## SnC in P-4m2
PET-OMat-S (machine-learned potential) results
V/N: 18 A^3/atom